Simulation summary

1. Ba₂EuSb₂ (P3̄m1): PET-OMat-S (machine-learned potential) unit cell volume 213.1 Å³, number of atoms in the cell 5
2. Cu₂GeS₆Sb₂ (Cm): r²SCAN+rVV10 unit cell volume 2093 Å³, number of atoms in the cell 88